At the HSE level, an O–Be defect pair (O$_{P}$–Be$_{In}$) in zinc-blende indium phosphide (F$\bar{4}$3m) shows a pair binding energy (Fermi level at the valence band maximum, energy released on pairing) of 1.36 eV, a pair binding energy (Fermi level in the middle of the gap, energy released on pairing) of 0.75 eV, a pair binding energy (Fermi level at the conduction band minimum, energy released on pairing) of 0.54 eV and a pair binding energy (neutral pair from neutral constituents, energy released on pairing) of 1.89 eV.